Computed values

In3AlO6 (P-6m2), +0.8% uniaxial strain along [11-20] by MACE-MPA-0 (machine-learned potential) -> E$_{strain}$ 0.349 meV atom⁻¹, uniaxial normal stress (compression negative) 1.099 GPa
Y2GaAl3 (Pmm2) by r2SCAN meta-GGA -> ε″ (interband, 3 eV) 16, ε″ (interband, 5 eV) 7.2
AgCaSbTe$_3$ (P2$_1$/m, #11) by HSE06 hybrid DFT -> theoretical minimum direct band gap 1.34 eV, theoretical electronic band gap E$_g$ with SOC included 0.96 eV, theoretical lowest direct bandgap including spin-orbit interaction 1.02 eV
NaLiZnTe2 (I-4m2) by r2SCAN meta-GGA -> electron effective mass m* 0.17 mₑ